* Y3AgCu2 in P4/mmm: MACE-MPA-0 (machine-learned potential) shear modulus (Hill average) 33.02 GPa, Young's modulus (Hill average) 85.25 GPa, elastic constant C11 106.7 GPa, elastic constant C12 48.83 GPa, elastic constant C13 49.69 GPa, elastic constant C33 101.5 GPa
* Sc2YS in R-3m: SevenNet-l3i5 (machine-learned potential) shear modulus (Hill average) 21.31 GPa, Young's modulus (Hill average) 56.64 GPa, elastic constant C11 84.78 GPa, elastic constant C12 32.72 GPa, elastic constant C13 42.17 GPa, elastic constant C33 96.64 GPa
* PtAl7 in P-1: PET-OMAD-S (machine-learned potential) shear modulus (Hill average) 35.21 GPa, Young's modulus (Hill average) 94.56 GPa, Poisson's ratio (Hill average) 0.343, longitudinal speed of sound in a polycrystal 5.351 km/s, transverse speed of sound in a polycrystal 2.616 km/s, elastic Debye temperature 350.9 K
* LiZrPtIn in P4/nmm: MACE-MPA-0 (machine-learned potential) shear modulus (Hill average) 34.08 GPa, Young's modulus (Hill average) 90.88 GPa, elastic constant C11 159.9 GPa, elastic constant C12 32.31 GPa, elastic constant C13 73.60 GPa, elastic constant C33 142.3 GPa
* Sc3Pt2Ga3 in P-62m: MACE-MPA-0 (machine-learned potential) shear modulus (Hill average) 37.58 GPa, Young's modulus (Hill average) 98.62 GPa, elastic constant C11 145.2 GPa, elastic constant C12 82.93 GPa, elastic constant C13 68.34 GPa, elastic constant C33 91.38 GPa
* ordered GaTa0.5Nb0.5O4 in Cmmm, at 6 GPa: PET-OMat-S (machine-learned potential) shear modulus (Hill average) 89.61 GPa, Young's modulus (Hill average) 236.0 GPa, Poisson's ratio (Hill average) 0.317, longitudinal speed of sound in a polycrystal 7.011 km/s, transverse speed of sound in a polycrystal 3.629 km/s, elastic Debye temperature 543.7 K
* LaAlCO in R-3m: SevenNet-l3i5+D3(BJ) (machine-learned potential) shear modulus (Hill average) 65.75 GPa, Young's modulus (Hill average) 168.9 GPa, elastic constant C11 203.1 GPa, elastic constant C12 76.91 GPa, elastic constant C13 97.83 GPa, elastic constant C33 228.6 GPa
* Mg4SnSe5 in Imm2: PET-OMat-S (machine-learned potential) shear modulus (Hill average) 5.74 GPa, Young's modulus (Hill average) 16.44 GPa, highest zone-centre vibration of the computed cell 295.2 cm⁻¹, Poisson's ratio (Hill average) 0.432, longitudinal speed of sound in a polycrystal 3.695 km/s, transverse speed of sound in a polycrystal 1.282 km/s
* Zr2AgAl3 in R-3m: PET-OMat-S (machine-learned potential) shear modulus (Hill average) 77.01 GPa, Young's modulus (Hill average) 187.5 GPa, elastic constant C11 212.2 GPa, elastic constant C12 50.00 GPa, elastic constant C13 62.23 GPa, elastic constant C33 223.1 GPa
* Ag2TiF6 in P-31m: AM05 (remark: doubtful: the cell is unstable against strain in DFT) shear modulus (Hill average) 5.20 GPa, Young's modulus (Hill average) 15.18 GPa, elastic constant C11 72.56 GPa, elastic constant C12 53.15 GPa, elastic constant C13 57.15 GPa, elastic constant C33 78.89 GPa
* W5Mn3 in I4/mmm: r2SCAN (remark: doubtful) shear modulus (Hill average) 83.18 GPa, Young's modulus (Hill average) 222.1 GPa, elastic constant C11 335.5 GPa, elastic constant C12 149.5 GPa, elastic constant C13 183.9 GPa, elastic constant C33 316.9 GPa
* TaAlSi in P2_1/m, superlattice with a 4 + 4 repeat: PET-OMat-S (machine-learned potential) shear modulus (Hill average) 77.24 GPa, Young's modulus (Hill average) 196.9 GPa, Poisson's ratio (Hill average) 0.275, longitudinal speed of sound in a polycrystal 5.463 km/s, transverse speed of sound in a polycrystal 3.044 km/s, elastic Debye temperature 403.2 K
* RbBe2F5 in C2: PBEsol shear modulus (Hill average) 13.33 GPa, Young's modulus (Hill average) 32.03 GPa, Poisson's ratio (Hill average) 0.201, longitudinal speed of sound in a polycrystal 3.534 km/s, transverse speed of sound in a polycrystal 2.161 km/s
* WRu2 in P-1: MACE-MPA-0 (machine-learned potential) (remark: doubtful) shear modulus (Hill average) 87.99 GPa, Young's modulus (Hill average) 242.6 GPa, Poisson's ratio (Hill average) 0.379, longitudinal speed of sound in a polycrystal 5.583 km/s, transverse speed of sound in a polycrystal 2.467 km/s, elastic Debye temperature 337.8 K
* FeRhAu in P4/nmm: MACE-MPA-0 (machine-learned potential) shear modulus (Hill average) 50.41 GPa, Young's modulus (Hill average) 136.7 GPa, elastic constant C11 237.7 GPa, elastic constant C12 88.58 GPa, elastic constant C13 141.7 GPa, elastic constant C33 207.7 GPa
* RuCo2Pt5Ni2 in P2/m: SevenNet-0 (machine-learned potential) shear modulus (Hill average) 62.56 GPa, Young's modulus (Hill average) 171.2 GPa, Poisson's ratio (Hill average) 0.368, longitudinal speed of sound in a polycrystal 4.349 km/s, transverse speed of sound in a polycrystal 1.985 km/s, elastic Debye temperature 278.2 K
* Li6TaNb4VCo6Al6 in P1: SG4 shear modulus (Hill average) 86.13 GPa, Young's modulus (Hill average) 213.6 GPa, highest zone-centre vibration of the computed cell 538.4 cm⁻¹, Poisson's ratio (Hill average) 0.240, longitudinal speed of sound in a polycrystal 6.393 km/s, transverse speed of sound in a polycrystal 3.741 km/s
* CaGa2GeO6 in R-3: r2SCAN shear modulus (Hill average) 68.12 GPa, Young's modulus (Hill average) 173.3 GPa, elastic constant C11 324.7 GPa, elastic constant C12 111.3 GPa, elastic constant C13 48.94 GPa
* Ti2Nb2C3 in R-3m: PET-OMat-S (machine-learned potential) shear modulus (Hill average) 91.26 GPa, Young's modulus (Hill average) 239.0 GPa, elastic constant C11 383.2 GPa, elastic constant C12 126.6 GPa, elastic constant C13 123.3 GPa, elastic constant C33 366.2 GPa
* SrTiNb2O8 in C2/m: SevenNet-0 (machine-learned potential) shear modulus (Hill average) 26.29 GPa, Young's modulus (Hill average) 67.35 GPa, Poisson's ratio (Hill average) 0.281, longitudinal speed of sound in a polycrystal 4.779 km/s, transverse speed of sound in a polycrystal 2.638 km/s, elastic Debye temperature 344.0 K
* Hg2Zn3Se4Te in R3m: BEEF-vdW shear modulus (Hill average) 14.80 GPa, Young's modulus (Hill average) 39.82 GPa, elastic constant C11 66.70 GPa, elastic constant C12 31.16 GPa, elastic constant C13 27.71 GPa, elastic constant C33 79.91 GPa
* HgPbZn2Te4 in C2/m: PET-OMAD-S (machine-learned potential) shear modulus (Hill average) 18.34 GPa, Young's modulus (Hill average) 49.32 GPa, Poisson's ratio (Hill average) 0.345, longitudinal speed of sound in a polycrystal 3.046 km/s, transverse speed of sound in a polycrystal 1.483 km/s, elastic Debye temperature 167.2 K
* Ir2RhTe8 in P-1: PET-OMAD-S (machine-learned potential) shear modulus (Hill average) 47.53 GPa, Young's modulus (Hill average) 117.9 GPa, Poisson's ratio (Hill average) 0.241, longitudinal speed of sound in a polycrystal 3.837 km/s, transverse speed of sound in a polycrystal 2.243 km/s, elastic Debye temperature 256.4 K
* ordered Hg0.5Zn0.25Cd0.25S in Cm, superlattice with a 1 + 1 repeat: Stillinger-Weber (force field) shear modulus (Hill average) 26.56 GPa, Young's modulus (Hill average) 70.43 GPa, highest zone-centre vibration of the computed cell 423.5 cm⁻¹, Poisson's ratio (Hill average) 0.326, longitudinal speed of sound in a polycrystal 4.068 km/s, transverse speed of sound in a polycrystal 2.068 km/s
* ordered Ba0.5Ca0.5FBr in P4mm: PET-MAD-S 1.6 (machine-learned potential) shear modulus (Hill average) 19.48 GPa, Young's modulus (Hill average) 49.92 GPa, elastic constant C11 74.60 GPa, elastic constant C12 26.38 GPa, elastic constant C13 30.10 GPa, elastic constant C33 38.51 GPa
* Sr3La3P3TeSe2 in Cm: SevenNet-l3i5 (machine-learned potential) shear modulus (Hill average) 28.65 GPa, Young's modulus (Hill average) 72.64 GPa, highest zone-centre vibration of the computed cell 239.5 cm⁻¹, energy of mixing from SrLaPSe and SrLaPTe in the R3m structure 5.570 meV/atom, Poisson's ratio (Hill average) 0.268, longitudinal speed of sound in a polycrystal 4.349 km/s
* AlGeTe3 in P-31m: rVV10 shear modulus (Hill average) 14.43 GPa, Young's modulus (Hill average) 37.14 GPa, elastic constant C11 82.49 GPa, elastic constant C12 26.68 GPa, elastic constant C13 10.93 GPa
* Sr2PoS in P4/mmm: PBEsol shear modulus (Hill average) 24.50 GPa, Young's modulus (Hill average) 60.75 GPa, highest zone-centre vibration of the computed cell 164.1 cm⁻¹, energy of mixing from SrPo and SrS in the Fm-3m structure 147.7 meV/atom, Poisson's ratio (Hill average) 0.240, longitudinal speed of sound in a polycrystal 3.696 km/s
* CsKRbAu3As2 in R-3m, 2 + 2 superlattice: PET-OMAD-S+D3(BJ) (machine-learned potential) shear modulus (Hill average) 12.79 GPa, Young's modulus (Hill average) 33.81 GPa, elastic constant C11 48.44 GPa, elastic constant C12 18.65 GPa, elastic constant C13 22.97 GPa, elastic constant C33 60.65 GPa
* TaPt2Cu in P4/mmm: PET-OMat-S (machine-learned potential) shear modulus (Hill average) 74.33 GPa, Young's modulus (Hill average) 197.8 GPa, elastic constant C11 304.1 GPa, elastic constant C12 120.5 GPa, elastic constant C13 166.2 GPa, elastic constant C33 240.9 GPa
* Cd3SbCl3 in Pm-3m: PET-OMat-S (machine-learned potential) shear modulus (Hill average) 17.16 GPa, Young's modulus (Hill average) 44.91 GPa, elastic constant C11 74.07 GPa, elastic constant C12 21.59 GPa, elastic constant C44 12.83 GPa, Poisson's ratio (Hill average) 0.308